- CN2O2Y2 (#194): r²SCAN average self-force constant of Y 243 N/m, average self-force constant of C 870 N/m, average self-force constant of O 194 N/m, average self-force constant of N 489 N/m